{"formula": "orthorhombic MoTi2", "sg": "Cmcm, orthorhombic", "xc": "MACE-MPA-0 (machine-learned potential)", "volume of the unit cell [Å³]": 198.6, "number of atoms in the cell": 12}